First-principles data

With r2SCAN, we obtain for tetragonal Co4Ni15Ir (P4/mmm) a volume of the conventional unit cell (20 atoms) of 217.0 Å³.
With r2SCAN, we obtain for hexagonal Ti6SiC4 (P6_3/mmc) a conventional cell volume (22 atoms) of 264.4 Å³.
Calculations on monoclinic LuAu2ScO4 (P2/m) with r2SCAN yield a volume of the unit cell (Z = 1) of 117.5 Å³.
Calculations on Sc3Cu (Pm-3m) with optB88-vdW yield a unit cell volume (4 atoms) of 79.86 Å³ and a volume per atom of 19.97 Å³.